Computed values

formula	symmetry	case	functional	remark	vacuum work function [eV]
GaCo3Ti2	#164	(0001) surface, half a layer of Co termination above Ti	r2SCAN	-	3.5
CaAuSn	Imm2	(001) surface, ending in Ca over 2 Sn	r2SCAN	-	3.1
MoCuO4	#63	(110) surface, 9.6 Å thick film	PBEsol	-	5.0
IrSm3	#62	(010) surface, Sm termination above SmIr	r2SCAN	-	2.8
MnSi2	-	(001)-cut slab, with a thickness of about 15 Å	WC	doubtful	4.7
CoGe2	#12	(100) surface, 7.2 Å thick film	PBEsol	-	4.7
NiNb2P	#11	(10-1) surface, P termination above Nb	r2SCAN	-	4.5
Ga3ZnTi4	#69	(111) surface, half a layer of Zn termination above Ti	r2SCAN	-	4.0